Simulation summary

M06-SX predicts that BaAuAs (P63/mmc) has a calculated electronic band gap of 0.00 eV.
r2SCAN+rVV10 predicts that a film of Ru (0001) on SnO2-ended BaSnO3 (001) (cubic perovskite type) has an interface distance d_int of 2.20 angstrom.
r2SCAN + spin-orbit coupling predicts that the technetium phosphide TcP3 (Pnma) (remark: The undoped crystal's own electrons and holes change the coefficient by 10 μV/K or more up to 10¹⁹ per cm³ at 600 K and up to 10²⁰ at 900 K, and the second set's often at heavier doping and lower temperature too. Those values, of which some even have their sign reversed, hang on the gap, and on giving electrons and holes the same relaxation time. r2SCAN usually makes a gap too narrow. HSE06 gives these bands a gap of 0.90 eV) has an intrinsic thermopower at 300 K of -26 μV K⁻¹, an intrinsic thermopower at 600 K of -39 μV K⁻¹ and an intrinsic thermopower at 900 K of -54 μV K⁻¹.
r2SCAN+rVV10 gives NaCl-type holmium monoselenide a formation energy of -1.99 eV per atom.
r²SCAN predicts that intermetallic Sc4Mg5Zr (P4/mmm) has an interband contribution to ε_2 at 0.5 eV of 49, an interband contribution to ε_2 at 0.75 eV of 25, an interband contribution to ε_2 at 1 eV of 20, an interband contribution to ε_2 at 1.25 eV of 21, an interband contribution to ε_2 at 1.5 eV of 23 and an interband contribution to ε_2 at 2 eV of 21.
r²SCAN predicts that CuTa2O6 (copper(II) tantalate) (Pmmm) has a c-axis hole effective mass of 2.3 m0, a m_h* along b of 3.0 m0 and a hole mass along the a-axis of 8.5 m0.
r2SCAN+U+rVV10 predicts that TlCuFeBr5 (C2/c) has a formation energy of -0.66 eV per atom.
r2SCAN+rVV10 gives ReNCl4 (rhenium nitride tetrachloride) (I4) an effective hole mass parallel to the ab plane of 1.6 m0 and a c-axis hole effective mass of 4.3 m0.
r²SCAN gives the lithium manganese protactinium sulfide LiMnPaS4 (Imma) a size of the spin moment per manganese atom with spin-orbit interaction included of 4.30 Bohr magnetons.
r²SCAN gives In2TiO5 (indium titanate) (Pnma) an orientation-averaged linear expansion coefficient α(300 K) of 6.5 ppm/K, a mean α_L (300–1000 K) of 7.8 ppm/K, a direction-averaged linear thermal expansivity at 300 K from a full quasi-harmonic calculation of 6.7 ppm/K, a Gruneisen constant at 300 K of 1.27, a thermal pressure coefficient at 300 K of 3.4 MPa/K and a ZPE-induced relative change in equilibrium volume of 0.66 % of volume.
HSE predicts that C7H10I2N2OSe (P-1) has a calculated electronic band gap of 2.94 eV.
r2SCAN+U gives CaFeO14P4V (P1) an electric field gradient V_zz at Ca of 4.22 ×10²¹ V/m², a η_Q(Ca) of 0.73, a magnitude of C_Q(Ca) of 4.16 MHz, a position of the highest-frequency peak in the calcium NQR spectrum of 0.842 MHz, an electric field gradient V_zz at Fe of -2.30 ×10²¹ V/m² and a η_Q(Fe) of 0.74.
r2SCAN+rVV10 gives the strontium europium bismuth oxide Sr2Eu2Bi2O (I4/mmm) a 400–700 nm absorption cross section per volume of a sphere in water in the small-particle limit of 8.7 μm²/μm³ and a 700–1350 nm absorption cross section per volume of a sphere in water in the small-particle limit of 3.4 μm²/μm³.
r²SCAN gives intermetallic MgPd6Au2 (P4_2/mnm) a partial DOS of Pd 4d states at E_F per eV and Pd atom of 0.90 and a partial DOS of Au 5d states at E_F per eV and Au atom of 0.21.
PBE0 predicts that the complex formed by a magnesium-on-zinc substitution and the oxygen vacancy in ZnO (zinc oxide) has an ε(2+/0) − E_v of 2.13 eV.
r²SCAN gives the tantalum manganese iron germanide TaMnFeGe (F-43m) (T/K = 600) a phonon frequency at which cumulative κ_lat reaches 50% of the total of 103 1/cm and a phonon frequency at which cumulative κ_lat reaches 90% of the total of 232 1/cm.
GGA-PBEsol gives intermetallic Y2IrRh (Fm-3m) an e-ph coupling constant of 0.084 and an electron mean free path at 300 K of 33.59 nm.
HSE gives the rubidium potassium magnesium fluoride Rb3KMg2F9 (P-3m1) a calculated E_g (one spin channel) of 9.12 eV.
HSE06 + spin-orbit coupling predicts that hole carriers in ordered Cd0.5Zn0.5S (I-42d) has a Seebeck coefficient (1e+18 cm⁻³ doping, 900 K) of 737 μV K⁻¹, a Seebeck coefficient (1e+19 cm⁻³ doping, 900 K) of 539 μV K⁻¹, a Seebeck coefficient (1e+20 cm⁻³ doping, 900 K) of 343 μV K⁻¹ and a Seebeck coefficient (1e+21 cm⁻³ doping, 900 K) of 162 μV K⁻¹.
HISS predicts that the (010) surface plane of calcium scandium hafnium arsenide Ca3Sc2HfAs6 (C2/m) (5.9 Å thick film) has a calculated electronic band gap of 0.00 eV.
GW (G0W0 from r2SCAN) predicts that MgCrF6 (R-3) has an energy separation between the spin-up and spin-down valence band maxima of 2.39 eV, a CBM splitting between the two spin channels of 1.36 eV, a quasiparticle residue at the top of the valence band of 0.70 and a quasiparticle residue at the bottom of the conduction band of 0.69.
HSE predicts that Ag2O7Se2 (P-1) has a calculated minimum direct band gap of 2.68 eV and a calculated band gap with SOC of 2.55 eV.
r²SCAN predicts that Sc2Co3Pt (R-3m) has a ⟨q_Bader⟩(Sc) of 1.54 e, a ⟨q_Bader⟩(Co) of -0.45 e and a ⟨q_Bader⟩(Pt) of -1.73 e.
r2SCAN+rVV10 predicts that a-Zr₂₃.₉Al₁₁.₃O₆₄.₈ (remark: a learned potential made the glass; this method failed its lab check; its conductivities tend to be low) has a harmonic (Allen-Feldman) thermal conductivity at 100 K of 0.474 W m⁻¹ K⁻¹, a harmonic (Allen-Feldman) thermal conductivity at 150 K of 0.695 W m⁻¹ K⁻¹, a harmonic (Allen-Feldman) thermal conductivity at 200 K of 0.858 W m⁻¹ K⁻¹, a harmonic (Allen-Feldman) thermal conductivity at 250 K of 0.976 W m⁻¹ K⁻¹, a harmonic (Allen-Feldman) thermal conductivity at 400 K of 1.17 W m⁻¹ K⁻¹ and a harmonic (Allen-Feldman) thermal conductivity at 500 K of 1.23 W m⁻¹ K⁻¹.
r2SCAN with HSE06 band edges predicts that the interface between largely disordered Zn3Ir and amorphous Al2O3, with 4.5 O/nm² at the interface (remark: a learned potential made the glass; doubtful) has an E_F − E_v at the interface of 3.428 eV.
r²SCAN predicts that CdPb3SSe2Te (Amm2) (remark: without LO-TO splitting) has a highest-frequency Γ mode without LO–TO splitting of 159 1/cm.
r²SCAN predicts that CoPt (I41/amd) has a nearest-neighbour Co–Co distance of 2.66 angstrom and a d_NN(Co–Pt) of 2.66 angstrom.
r2SCAN+rVV10 predicts that a film of GaAsO4 (01-12) [P3_121] on ScTaO4 (110) [P2/c], fit 2 has a work of separation W_sep of 1.12 J/m^2 and a shortest interfacial contact distance of 1.80 angstrom.
r²SCAN predicts that intermetallic LiEuSn (Pnma) has a formation energy of -0.63 eV per atom.
HSE gives the complex formed by a hafnium-on-zirconium substitution and the zirconium vacancy in monoclinic zirconia (remark: the host may rearrange around Hf_Zr–v_Zr(-1); Hf_Zr–v_Zr can rearrange into a lower defect; the host may rearrange around v_Zr(-1); v_Zr can rearrange into a lower defect) an association energy for Hf_Zr (q = 0) + V_Zr (q = -1) -> (Hf_Zr-V_Zr) (q = -1) (> 0 is attractive) of 0.02 eV.
r2SCAN+rVV10 gives the (10-11) surface of SnGeTe2 (R-3m) (ending in half a plane of Ge over Te) a perpendicular relaxation of the outermost germanium atoms away from the slab's central plane of -0.42 angstrom.
r2SCAN+rVV10 gives the rubidium thallium aluminum chloride RbTlAl2Cl8 (R-3) an electric field gradient V_zz at Al of -0.196 ×10²¹ V/m², a η_Q(Al) of 0.00, a magnitude of C_Q(Al) of 0.694 MHz and a position of the highest-frequency peak in the aluminum NQR spectrum of 0.208 MHz.